Simulation summary

r²SCAN+rVV10 run on Ba2CoIr (space group R3m) finished: principal component of the electric field gradient at the cobalt site = 6.87 ×10²¹ V/m², η of the EFG at Co = 0.00, Co quadrupolar coupling constant CQ (absolute value) = 69.8 MHz, position of the highest-frequency peak in the cobalt NQR spectrum = 14.9 MHz
r²SCAN+rVV10 run on C5H5AgN2O2 (space group P21/c) finished: principal component of the electric field gradient at the silver site = -17.4 ×10²¹ V/m², η of the EFG at Ag = 0.20